Simulation summary

| crystal | space group | functional | maximum refractive index over all polarization directions at a wavelength of 1310 nm |
|---|---|---|---|
| orthorhombic Sc2SnTe4 | #62 | r2SCAN with the gap of HSE06, with independent particles | 3.64 |